With DFT-PBEsol, we obtain for the Au-In-Ag compound AuInAg2 (space group P4mm, #99) a lowest ω_opt(Γ) (< 0 if imaginary) of 71.99 cm-1.
Calculations on the Ba-Co-Al compound Ba2CoAl (space group R3m, #160) with DFT-HSE06 yield a lowest ω_opt(Γ) (< 0 if imaginary) of 30.23 cm-1.
With PET-OMAD-S (machine-learned potential), we obtain for BePbSn2Te4 (beryllium lead tin telluride) (space group P2/m, #10) a lowest ω_opt(Γ) (< 0 if imaginary) of -164.1 cm-1.
With DFT-HSE06, we obtain for the Ti-Au compound TiAu2 (space group I4/mmm, #139) a lowest ω_opt(Γ) (< 0 if imaginary) of 116.1 cm-1.
With DFT-r2SCAN, we obtain for Li8Al (space group I4/mmm) (on the lattice of Ag8Al) a lowest ω_opt(Γ) (< 0 if imaginary) of 195.5 cm-1.
With DFT-r2SCAN, we obtain for MgMnCo2 (space group P4/mmm) a lowest ω_opt(Γ) (< 0 if imaginary) of 190.3 cm-1.
With PET-OMAD-S (machine-learned potential), we obtain for ScRh3B2 (scandium rhodium boride) (space group P6/mmm, #191) (sheared by +4.5% between the [0001] and [1-100] axes) a lowest ω_opt(Γ) (< 0 if imaginary) of 35.22 cm-1.
With DFT-PBEsol, we obtain for the Hf-Zr-Ni compound HfZr3Ni2 (space group P4mm, #99) a lowest ω_opt(Γ) (< 0 if imaginary) of 60.52 cm-1.
Calculations on Ca4AsP11 (space group P1, #1) ((100)-plane biaxial strain: +2%, cell clamped out of plane) with DFT-r2SCAN yield a lowest ω_opt(Γ) (< 0 if imaginary) of 53.60 cm-1, an ε∞ (isotropic average) of 8.981 and a long-wavelength refractive index n∞ averaged over polarisation directions of 2.997.
With HSE12s, we obtain for Sr6In2O (strontium indium oxide) (space group Fm-3m, #225) a lowest ω_opt(Γ) (< 0 if imaginary) of -31.18 cm-1.
Calculations on the Ca-Pd-Al compound CaPdAl6 (space group P4/mmm, #123) (-1.6% equibiaxial strain in (001)) with SG4 yield a lowest ω_opt(Γ) (< 0 if imaginary) of 106.9 cm-1.
Calculations on Cu3AsTe2Se2 (space group C2, #5) (under uniaxial strain of +1% in the [001] direction) with DFT-PBEsol yield a lowest ω_opt(Γ) (< 0 if imaginary) of 56.49 cm-1.
With SevenNet-0 (machine-learned potential), we obtain for InAl3P2Sb2 (space group Cm, #8) (+2% equibiaxial strain in (001)) a lowest ω_opt(Γ) (< 0 if imaginary) of 60.25 cm-1.
Calculations on In4AlP4Sb (space group R3m, #160) (cell parameters taken from In4AlAs4Sb) with DFT-r2SCAN yield a lowest ω_opt(Γ) (< 0 if imaginary) of 39.37 cm-1.
Calculations on MgTeO4 (space group I-4) with DFT-r2SCAN yield a lowest ω_opt(Γ) (< 0 if imaginary) of 93.90 cm-1.
Calculations on LaYCN2O2 (space group P3m1, #156) (20 GPa) with DFT-PBEsol yield a lowest ω_opt(Γ) (< 0 if imaginary) of 95.93 cm-1.
With DFT-HSE06, we obtain for Zn2STe (space group P3m1, #156) a lowest ω_opt(Γ) (< 0 if imaginary) of 37.13 cm-1.
With DFT-r2SCAN, we obtain for FeGe2 (iron germanide) (space group I4/mcm, #140) (+0.8% equibiaxial strain in (110)) a lowest ω_opt(Γ) (< 0 if imaginary) of 126.5 cm-1.
Calculations on BaCoSiO6 (space group P312, #149) (cell parameters taken from BaIrSiO6) with DFT-HSE06 yield a lowest ω_opt(Γ) (< 0 if imaginary) of 81.05 cm-1.
Calculations on SrAlF6 (strontium aluminum fluoride) (space group Fm-3m, #225) (+2.4% equibiaxial strain in (001)) with DFT-HSE06 yield a lowest ω_opt(Γ) (< 0 if imaginary) of 52.21 cm-1.
With EAM (force field), we obtain for the Ag-Au compound Ag3Au5 (space group Amm2, #38) a lowest ω_opt(Γ) (< 0 if imaginary) of 51.47 cm-1.
With DFT-HSE06, we obtain for MoPt (space group Pmma) (+2.4% shear strain between [010] and [001]) a lowest ω_opt(Γ) (< 0 if imaginary) of 98.11 cm-1.
With PET-OMAD-S (machine-learned potential), we obtain for Cd6Si2N (space group Fm-3m, #225) a lowest ω_opt(Γ) (< 0 if imaginary) of -49.52 cm-1.
Calculations on Cs2LiInF6 (cesium lithium indium fluoride) (space group P-3m1, #164) with DFT-r2SCAN yield a lowest ω_opt(Γ) (< 0 if imaginary) of 44.21 cm-1.